LaGeI (P-3m1); r²SCAN+rVV10; field gradient Vzz at La: -2.25 10²¹ V/m²; asymmetry η of the gradient at La: 0.00; frequency of ¹³⁹La's highest NQR line: 2.40 MHz
LaSbSe (P4/nmm), element: La; r²SCAN+rVV10; field gradient Vzz at La: 0.90 10²¹ V/m²; asymmetry η of the gradient at La: 0.00; quadrupole coupling of ¹³⁹La: 4.46 MHz; frequency of ¹³⁹La's highest NQR line: 0.96 MHz